First-principles data

We ran PBEsol on Ba₂AgO₂I in R3̄m (remark: without LO-TO splitting) and found that its top optical phonon is 543 cm⁻¹.